Simulation summary

formula	space group	system	functional	remark	result
hexagonal zinc telluride	P6$_3$mc	p-type conduction	HSE06 with spin–orbit coupling	-	maximum power factor divided by relaxation time at room temperature 4.7 ×10¹⁰ W/(m K² s); maximum power factor divided by relaxation time at 600 K 14 ×10¹⁰ W/(m K² s); maximum power factor divided by relaxation time at 900 K 25 ×10¹⁰ W/(m K² s)
tetragonal tantalum nitride (TaN)	I4$_1$md	p-type conduction	r²SCAN with spin–orbit coupling	The undoped crystal's own electrons and holes change the coefficient by 10 μV/K or more up to 10¹⁸ per cm³ at 600 K and up to 10¹⁹ at 900 K, and the second set's often at heavier doping and lower temperature too. Those values hang on the gap, and on giving electrons and holes the same relaxation time. r2SCAN usually makes a gap too narrow. HSE06 gives these bands a gap of 0.75 eV	maximum S²σ/τ at room temperature for abs(S) ≥ 100 μV/K 3.4 ×10¹⁰ W/(m K² s); maximum S²σ/τ at 600 K for abs(S) ≥ 100 μV/K 12 ×10¹⁰ W/(m K² s)
orthorhombic Ga$_2$TaSbO$_8$	Cmmm	electron carriers	HSE06 with spin–orbit coupling	-	maximum S²σ/τ at room temperature for abs(S) ≥ 100 μV/K 8.3 ×10¹⁰ W/(m K² s)
monoclinic HfZrTiNi$_2$Pd$_2$As$_4$	Pm	p-type conduction	r²SCAN with spin–orbit coupling	The undoped crystal's own electrons and holes change the coefficient by 10 μV/K or more up to 10²⁰ per cm³ at 300 K, up to 10²¹ at 600 K and up to 10²¹ at 900 K, and the second set's often at heavier doping and lower temperature too. Those values, of which some even have their sign reversed, hang on the overlap, and on giving electrons and holes the same relaxation time. r2SCAN can close a real gap. HSE06 gives these bands no gap	maximum power factor divided by relaxation time at room temperature 5.1 ×10¹⁰ W/(m K² s); maximum power factor divided by relaxation time at 600 K 5.2 ×10¹⁰ W/(m K² s); maximum power factor divided by relaxation time at 900 K 2.6 ×10¹⁰ W/(m K² s)
HfTi2O6	C2/m	electrons	r²SCAN with spin–orbit coupling	-	maximum power factor divided by relaxation time at room temperature 11 ×10¹⁰ W/(m K² s); maximum power factor divided by relaxation time at 600 K 24 ×10¹⁰ W/(m K² s); maximum power factor divided by relaxation time at 900 K 33 ×10¹⁰ W/(m K² s)
rhombohedral NaCu$_3$Te$_2$	R-3m	p-type conduction	HSE06 with spin–orbit coupling	-	maximum S²σ/τ at 600 K for abs(S) ≥ 100 μV/K 8.7 ×10¹⁰ W/(m K² s)
A-type Y2O3	P-3m1	holes	HSE06 with spin–orbit coupling	-	maximum S²σ/τ at room temperature for abs(S) ≥ 100 μV/K 10 ×10¹⁰ W/(m K² s)
Ru2HfSi	Fm-3m	electrons	r²SCAN with spin–orbit coupling	The undoped crystal's own electrons and holes change the coefficient by 10 μV/K or more up to 10¹⁸ per cm³ at 300 K, up to 10¹⁹ at 600 K and up to 10²⁰ at 900 K, and the second set's often at heavier doping and lower temperature too. Those values, of which some even have their sign reversed, hang on the gap, and on giving electrons and holes the same relaxation time. HSE06 gives these bands a gap of 0.80 eV	maximum power factor divided by relaxation time at room temperature 39 ×10¹⁰ W/(m K² s); maximum power factor divided by relaxation time at 600 K 82 ×10¹⁰ W/(m K² s); maximum power factor divided by relaxation time at 900 K 110 ×10¹⁰ W/(m K² s)
α-SnSe	Pnma	electrons	r²SCAN with spin–orbit coupling	The undoped crystal's own electrons and holes change the coefficient by 10 μV/K or more up to 10¹⁸ per cm³ at 900 K, and the second set's often at heavier doping and lower temperature too. Those values hang on the gap, and on giving electrons and holes the same relaxation time. r2SCAN usually makes a gap too narrow. HSE06 gives these bands a gap of 1.01 eV	maximum power factor divided by relaxation time at room temperature 20 ×10¹⁰ W/(m K² s); maximum power factor divided by relaxation time at 600 K 55 ×10¹⁰ W/(m K² s); maximum power factor divided by relaxation time at 900 K 92 ×10¹⁰ W/(m K² s)
TlMo3Te3	P63/m	electrons	HSE06 with spin–orbit coupling	-	maximum power factor divided by relaxation time at room temperature 3.5 ×10¹⁰ W/(m K² s); maximum power factor divided by relaxation time at 600 K 4.5 ×10¹⁰ W/(m K² s); maximum power factor divided by relaxation time at 900 K 4.1 ×10¹⁰ W/(m K² s)
tetragonal CaAu$_2$F$_{12}$	P-4m2	electron carriers	r²SCAN with spin–orbit coupling	-	maximum power factor divided by relaxation time at room temperature 7.6 ×10¹⁰ W/(m K² s); maximum power factor divided by relaxation time at 600 K 15 ×10¹⁰ W/(m K² s); maximum power factor divided by relaxation time at 900 K 18 ×10¹⁰ W/(m K² s)
orthorhombic thallium pentaphosphide (TlP$_5$)	Pmc2$_1$	electron carriers	r²SCAN with spin–orbit coupling	-	maximum power factor divided by relaxation time at room temperature 8.7 ×10¹⁰ W/(m K² s); maximum power factor divided by relaxation time at 600 K 19 ×10¹⁰ W/(m K² s); maximum power factor divided by relaxation time at 900 K 26 ×10¹⁰ W/(m K² s)
monoclinic vanadium pentoxide (V$_2$O$_5$)	P2$_1$/c	electron carriers	r²SCAN with spin–orbit coupling	-	maximum power factor divided by relaxation time at room temperature 13 ×10¹⁰ W/(m K² s); maximum power factor divided by relaxation time at 600 K 37 ×10¹⁰ W/(m K² s); maximum power factor divided by relaxation time at 900 K 56 ×10¹⁰ W/(m K² s)
antiperovskite potassium auride oxide	-	electron carriers	r²SCAN with spin–orbit coupling	The undoped crystal's own electrons and holes change the coefficient by 10 μV/K or more up to 10¹⁸ per cm³ at 600 K and up to 10¹⁹ at 900 K, and the second set's often at heavier doping and lower temperature too. Those values hang on the gap, and on giving electrons and holes the same relaxation time. r2SCAN usually makes a gap too narrow. HSE06 gives these bands a gap of 1.39 eV	maximum power factor divided by relaxation time at room temperature 8.5 ×10¹⁰ W/(m K² s); maximum power factor divided by relaxation time at 600 K 24 ×10¹⁰ W/(m K² s); maximum power factor divided by relaxation time at 900 K 44 ×10¹⁰ W/(m K² s)
rhombohedral GaZr$_2$(PO$_4$)$_3$	R-3c	electron carriers	HSE06 with spin–orbit coupling	The electrons are so heavy that they may hop rather than move in bands, which the calculation assumes	maximum power factor divided by relaxation time at room temperature 7.7 ×10¹⁰ W/(m K² s); maximum power factor divided by relaxation time at 600 K 8.1 ×10¹⁰ W/(m K² s); maximum power factor divided by relaxation time at 900 K 8.7 ×10¹⁰ W/(m K² s)
tetragonal SnGe$_2$Si	I-42d	electron carriers	r²SCAN with spin–orbit coupling	The undoped crystal's own electrons and holes change the coefficient by 10 μV/K or more up to 10¹⁸ per cm³ at 600 K and up to 10¹⁹ at 900 K, and the second set's often at heavier doping and lower temperature too. Those values hang on the gap, and on giving electrons and holes the same relaxation time. r2SCAN usually makes a gap too narrow. HSE06 gives these bands a gap of 0.92 eV	maximum power factor divided by relaxation time at room temperature 21 ×10¹⁰ W/(m K² s); maximum power factor divided by relaxation time at 600 K 68 ×10¹⁰ W/(m K² s); maximum power factor divided by relaxation time at 900 K 130 ×10¹⁰ W/(m K² s)